## Mn1 O4 Sb1 (space group P21/c)
r2SCAN+U results
density: 5.91 g/cm³

## As2 Ca4 Ga2 S3 (space group P63/mmc)
r2SCAN meta-GGA results
density: 3.58 g/cm³
energy above competing phases: 1 meV/atom
cohesive energy: 4.30 eV/atom

## K2FeVF6 (space group Fm-3m)
r2SCAN meta-GGA results
density: 3.57 g/cm³
energy above competing phases: 61 meV/atom
cohesive energy: 4.52 eV/atom

## Ca2MnSF4 (space group P63/mmc)
r2SCAN+U results
density: 3.23 g/cm³
energy above competing phases: 76 meV/atom

## Mg2 Mn2 O1 P2 (space group I4/mmm)
r2SCAN+rVV10 results
density: 3.66 g/cm³
energy above competing phases: 136 meV/atom
cohesive energy: 4.13 eV/atom

## B2 Bi1 Lu1 O6 (space group P21)
r2SCAN meta-GGA results
density: 7.00 g/cm³
cohesive energy: 6.24 eV/atom

## Bi1 Br1 O2 Pd1 (space group Cmcm)
r2SCAN+rVV10 results
density: 7.79 g/cm³
energy above competing phases: 151 meV/atom
cohesive energy: 3.70 eV/atom

## Ba1 Fe2 Na1 O6 (space group R-3m)
r2SCAN+U results
density: 4.97 g/cm³